Calculated properties

r2SCAN meta-GGA predicts that Sc4AsS3 [I4/mmm] has a G of 62 GPa and a modulus of elasticity of 154 GPa.